Within DFT (r2SCAN), Ag2Cs3F9Sc (space group P-3m1, trigonal) is found to have a ΔH_f of -2.82 eV per atom.
Within DFT (r2SCAN), KMg2AlF8 (space group C2/m) is found to have a ΔH_f of -3.65 eV per atom.
In experiments on FePd3 (Cu3Au type, Pm-3m), the saturation moment per atom is 1.06 μB (300 K). FePd3 (space group R-3m) was studied in DFT (r2SCAN), where its magnetic moment equals 1.02 μB per atom.
Cu4GeLaP2 (space group P4/nmm, tetragonal) was studied in DFT (r2SCAN), where its average Bader volume per La atom equals 19.9 Å³, its average Bader volume per Cu atom equals 13.1 Å³, its average Bader volume per Ge atom equals 17.1 Å³ and its average Bader volume per P atom equals 18.4 Å³.
The (110) surface of Cs2AgIrCl6 (space group Fm-3m) (10.7 Å film) was studied in DFT (PBEsol) (remark: doubtful), where its work function Φ equals 5.35 eV.
FeIrNi6 (space group P4/mmm, tetragonal) was studied in hybrid DFT (HSE06), where its magnetic moment equals 1.23 μB per atom.
PtSi(100)/Mg3Nb6O11(10-10) was studied in r²SCAN+rVV10, where its shortest interatomic distance across the interface equals 1.72 angstrom and its interface dipole Δ equals 0.80 eV.
Within DFT (r2SCAN), Cd4S5Zn (space group Cmc21, orthorhombic) is found to have a high-frequency dielectric constant of 5.42, a lowest optical phonon frequency ω_opt(Γ) of 46 cm⁻¹, a highest Γ-point phonon frequency including LO–TO splitting of 314 cm⁻¹ and a mean wavenumber of the polar vibrational modes of 236 cm⁻¹.
BaCaAs2 (space group P-6m2) was studied in r²SCAN+rVV10, where its incompressibility equals 44 GPa.
Within HSE06+SOC, positive charge carriers (holes) in kesterite silver zinc tin sulfide is found to have a (PF/τ)_max (300 K, abs(S) ≥ 100 μV/K) of 10 ×10¹⁰ W/(m K² s).
Se3TaTeW (space group P3m1, trigonal) ((0001) in-plane biaxial strain of -1.5%) was studied in rVV10 (remark: without LO-TO splitting), where its highest optical phonon frequency at Γ equals 279 cm⁻¹.
titania-II (temperature: 300, bands: hse06, carriers: holes, doping: 19) was studied in AMSET (r²SCAN's bands fitted to HSE06's, without spin-orbit coupling), where its thermoelectric power from AMSET for 10¹⁹ holes/cm³ at 300 K equals 350 μV/K, its (S²σ)_max for hole doping (AMSET, T = 300 K) equals 26.2 μW/(cm K²), its AMSET best-axis power factor S²σ at optimal hole doping at 300 K equals 45.9 μW/(cm K²), its ratio of the maximum p-type power factor along the best axis to the worst-axis power factor at the same carrier concentration (AMSET, 300 K) equals 3.7 and its ZT_max (p-type, T = 300 K, κ_ph assumed) equals 0.57.
Within HSE06+SOC, conduction-band electrons in silver hexafluoroantimonate(V) (space group Ia-3, cubic) is found to have a Seebeck coefficient at 600 K and a carrier concentration of 1e+18 cm⁻³ of -509 μV/K, a Seebeck coefficient at 600 K and a carrier concentration of 1e+19 cm⁻³ of -313 μV/K and a Seebeck coefficient at 600 K and a carrier concentration of 1e+20 cm⁻³ of -134 μV/K.
Within r²SCAN+rVV10, Cu(111) on HfSiO4(101) (zircon structure) (remark: this method failed a lab check: a work of adhesion's change between two substrates) is found to have an interface separation energy of 1.11 J m⁻², a W_adh (upper limit 2 × metal surface energy) of 1.11 J m⁻² and a contact angle of 114 deg.
Within DFT (r2SCAN), the (001) surface plane of AlGa3Ir4 (space group P4/mmm, tetragonal) is found to have a γ_surf of 1.44 J m⁻².
Within DFT (r2SCAN), CmFe2AsN (space group Cmcm) is found to have a closest Fe–N contact distance of 1.93 angstrom, a closest Fe–As contact distance of 2.41 angstrom and a nearest-neighbour distance d(Cm–N) of 2.57 angstrom.
Within DFT (r2SCAN), Ni2Pt (space group Pnma, orthorhombic) is found to have an electronic DOS at the Fermi energy of 0.69 per eV per atom.
Within r²SCAN+rVV10 shifted to the HSE06 gap, C28H22Br4O4 (space group P-1) is found to have a direct absorption onset at α = 10 μm⁻¹ of 1.36 eV and an ideal solar conversion efficiency of a 0.5 micron thick PV cell without phonon-assisted absorption of 29.1 %.
As2LaPt2 (space group P4/nmm, tetragonal) was studied in DFT (r2SCAN), where its occupation n_4s per As atom equals 1.6, its As 4s-band center vs. E_F (occupied states) equals -11.83 eV, its occupation n_4p per As atom equals 3.5 and its As 4p-band center vs. E_F (occupied states) equals -4.52 eV.
Within hybrid DFT (HSE06), BaSe2S (space group P-421m) is found to have a ΔH_f of -1.14 eV per atom.
delafossite AgInO2 (space group R-3m) was studied in r²SCAN+rVV10, where its density ρ equals 7.26 g/cm^3, its decomposition energy (negative if stable) equals -22 meV atom⁻¹ and its crystal binding energy relative to isolated atoms equals 4.15 eV per atom.
rhombohedral sodium niobium oxide (space group R3c, rhombohedral) was studied in r²SCAN shifted to the HSE06 gap, where its refractive index extrapolated to infinite wavelength equals 2.12, its high-frequency dielectric constant equals 4.51, its refractive index at 589 nm equals 2.19, its zero-frequency electronic birefringence Δn(0) equals 0.089, its optical birefringence at 589 nm equals 0.099 and its Abbe number equals 23.
Within DFT (r2SCAN), TiPd4Al3 (space group R-3m) is found to have a colour parameter L* of 79, an a* coordinate in CIELAB color space of 3, a color parameter b* of 11 and a metric chroma C*_ab of 11.
AuGe2Rh (space group R-3m, rhombohedral) was studied in DFT (r2SCAN), where its ΔH_f equals -0.14 eV per atom.
Within DFT (PBEsol), Mg2S5Te (space group C2/c, monoclinic) is found to have a calculated bandgap energy of 0.00 eV.
Within r²SCAN+rVV10, Cd5SeTe4 (space group P3m1, trigonal) (300 K) is found to have a median mean free path of heat carriers of 77 nm, a median speed of heat-carrying phonons of 1.4 km s⁻¹ and a median relaxation time of heat-carrying phonons of 56 ps.
Se2Br (space group C2/m) (on the lattice of Se2Cl) was studied in DFT-LDA, where its lowest zone-centre optic mode frequency (negative when imaginary) equals 52.67 cm⁻¹.
Cl replacing O (ClO) in monoclinic CaGe2O5 (8f site at (0.19, 0.44, 0.93), most favorable growth conditions for the defect) was studied in r²SCAN with HSE06 band edges (remark: further charges may be stable), where its formation energy E_f of the defect with charge -1 for a Fermi level at the top of the valence band equals 6.95 eV.
YbPd(110)/TiSe2(0001) was studied in r²SCAN+rVV10, where its work of separation per unit area equals 1.57 J m⁻², its shortest interatomic distance across the interface equals 2.72 angstrom and its ΔΦ (film relative to the substrate) equals -2.29 eV.
Al20.1Si10.8P5O64.2 glass was studied in r²SCAN+rVV10 (remark: a learned potential made the glass; the cells have voids), where its c_v (harmonic, 100 K) equals 0.251 J g⁻¹ K⁻¹, its c_v (harmonic, 150 K) equals 0.410 J g⁻¹ K⁻¹, its c_v (harmonic, 200 K) equals 0.548 J g⁻¹ K⁻¹, its c_v (harmonic, 250 K) equals 0.663 J g⁻¹ K⁻¹, its c_v (harmonic, 300 K) equals 0.757 J g⁻¹ K⁻¹ and its c_v (harmonic, 400 K) equals 0.895 J g⁻¹ K⁻¹.
C12H20CoN2O12 (space group P-1, triclinic) was studied in r²SCAN+U+rVV10, where its distance to the convex hull equals 198 meV atom⁻¹ and its density ρ equals 1.82 g/cm^3.
The (110) surface plane of As2FeInO8 (space group I-4m2, tetragonal) (outermost layer 2 O, subsurface FeAs and, on the other side, outermost layer 2 O, subsurface InAs) was studied in r²SCAN+U, where its average surface energy equals 0.81 J m⁻², its energy of occupied surface states above the valence band maximum equals 0.50 eV and its average tensile surface stress (τ_11 + τ_22)/2 equals 2.8 N/m.